Computed values

Calculations on Sn<sub>2</sub>InMg<sub>6</sub> (space group Immm) with r2SCAN yield a colour CIELAB (L*) of 92, a colour CIELAB (a*) of -2, a colour CIELAB (b*) of -2 and a colour CIELAB (C*) of 3.

Calculations on Al<sub>2</sub>GaIr<sub>3</sub> (space group P4/mmm) with r2SCAN yield a colour CIELAB (L*) of 72, a colour CIELAB (a*) of 2, a colour CIELAB (b*) of 3 and a colour CIELAB (C*) of 4.

With r2SCAN, we obtain for ScHfCu6 (space group Pmm2) a colour CIELAB (L*) of 76, a colour CIELAB (a*) of 2, a colour CIELAB (b*) of 3 and a colour CIELAB (C*) of 3.

With r2SCAN, we obtain for Zn<sub>2</sub>Pd<sub>9</sub>W (space group P4/mmm) a colour CIELAB (L*) of 84, a colour CIELAB (a*) of 2, a colour CIELAB (b*) of 3 and a colour CIELAB (C*) of 4.

Calculations on tetragonal cerium ruthenium germanide CeRu2Ge2 (space group #139) with r2SCAN yield a colour CIELAB (L*) of 76, a colour CIELAB (a*) of -1, a colour CIELAB (b*) of 5 and a colour CIELAB (C*) of 5.

With r2SCAN, we obtain for Ti3Al2 (space group R-3m) a colour CIELAB (L*) of 78, a colour CIELAB (a*) of 1, a colour CIELAB (b*) of 0.00 and a colour CIELAB (C*) of 1.

With r2SCAN, we obtain for Au<sub>2</sub>Sc<sub>2</sub>Y (space group P4/mbm) a colour CIELAB (L*) of 80, a colour CIELAB (a*) of -2, a colour CIELAB (b*) of 11 and a colour CIELAB (C*) of 11.

Calculations on Al<sub>2</sub>Ga (space group Pnma) with r2SCAN yield a colour CIELAB (L*) of 96, a colour CIELAB (a*) of 0.00, a colour CIELAB (b*) of -1 and a colour CIELAB (C*) of 1.

Calculations on Ir<sub>2</sub>V<sub>3</sub>Nb<sub>3</sub> (space group Pmm2) with r2SCAN yield a colour CIELAB (L*) of 85, a colour CIELAB (a*) of -1, a colour CIELAB (b*) of 3 and a colour CIELAB (C*) of 3.

Calculations on Zn<sub>2</sub>Cu<sub>4</sub>Y<sub>3</sub> (space group Amm2) with r2SCAN yield a colour CIELAB (L*) of 77, a colour CIELAB (a*) of -3, a colour CIELAB (b*) of -2 and a colour CIELAB (C*) of 4.

With r2SCAN, we obtain for Ga<sub>4</sub>Ir<sub>3</sub>La (space group P4/mmm) a colour CIELAB (L*) of 79, a colour CIELAB (a*) of -2, a colour CIELAB (b*) of 2 and a colour CIELAB (C*) of 3.

Calculations on In<sub>3</sub>PdIr<sub>2</sub>Mg<sub>3</sub> (space group P-62m) with r2SCAN yield a colour CIELAB (L*) of 79, a colour CIELAB (a*) of 3, a colour CIELAB (b*) of 7 and a colour CIELAB (C*) of 8.

Calculations on SnPdSe (space group P2<sub>1</sub>3) with r2SCAN yield a colour CIELAB (L*) of 76, a colour CIELAB (a*) of 1, a colour CIELAB (b*) of 1 and a colour CIELAB (C*) of 2.

Calculations on thallium nickelate (space group Pnma) with r2SCAN+U yield a colour CIELAB (L*) of 55, a colour CIELAB (a*) of 2, a colour CIELAB (b*) of 0.00 and a colour CIELAB (C*) of 2.

With r2SCAN, we obtain for Ta<sub>3</sub>ZnMg<sub>4</sub>N<sub>8</sub> (space group R-3m) a colour CIELAB (L*) of 54, a colour CIELAB (a*) of 1, a colour CIELAB (b*) of -11 and a colour CIELAB (C*) of 11.

Calculations on Pd3Te2Se6 (space group R-3) with r2SCAN yield a colour CIELAB (L*) of 72, a colour CIELAB (a*) of 1, a colour CIELAB (b*) of 4 and a colour CIELAB (C*) of 4.

Calculations on InAuMgLa (space group F-43m) with r2SCAN yield a colour CIELAB (L*) of 81, a colour CIELAB (a*) of 3, a colour CIELAB (b*) of 8 and a colour CIELAB (C*) of 9.

With r2SCAN, we obtain for AgRu<sub>4</sub>Zr<sub>5</sub> (space group P4/mmm) a colour CIELAB (L*) of 76, a colour CIELAB (a*) of 0.00, a colour CIELAB (b*) of 5 and a colour CIELAB (C*) of 5.

Calculations on TlSe-type GaInSe<sub>2</sub> (space group I4/mcm) with r2SCAN+rVV10 yield a colour CIELAB (L*) of 68, a colour CIELAB (a*) of 0.00, a colour CIELAB (b*) of -1 and a colour CIELAB (C*) of 1.

Calculations on Pt<sub>3</sub>Te<sub>8</sub> (space group R-3) with r2SCAN+rVV10 yield a colour CIELAB (L*) of 78, a colour CIELAB (a*) of 3, a colour CIELAB (b*) of 0.00 and a colour CIELAB (C*) of 3.

With r2SCAN, we obtain for Zn<sub>4</sub>Cu<sub>4</sub>Sr<sub>3</sub> (space group C2/m) a colour CIELAB (L*) of 88, a colour CIELAB (a*) of -2, a colour CIELAB (b*) of 7 and a colour CIELAB (C*) of 7.

Calculations on Ga<sub>6</sub>IrSc<sub>2</sub> (space group Cmmm) with r2SCAN yield a colour CIELAB (L*) of 77, a colour CIELAB (a*) of 1, a colour CIELAB (b*) of 4 and a colour CIELAB (C*) of 4.

With r2SCAN, we obtain for CuNbGe<sub>2</sub> (space group P4/nmm) a colour CIELAB (L*) of 79, a colour CIELAB (a*) of 0.00, a colour CIELAB (b*) of 1 and a colour CIELAB (C*) of 1.

With r2SCAN, we obtain for ZrAl5 (space group Cmmm) a colour CIELAB (L*) of 83, a colour CIELAB (a*) of 0.00, a colour CIELAB (b*) of -2 and a colour CIELAB (C*) of 2.